Calculated properties

crystal  space group  method  static refractive index n(0)  ion-clamped dielectric constant  refractive index n (λ = 589 nm)  double refraction at long wavelengths  589 nm birefringence  reciprocal dispersive power
Cs2BaPa2O7  I4/mmm  r2SCAN shifted to the HSE06 gap  1.89  3.58  1.92  0.049  0.050  40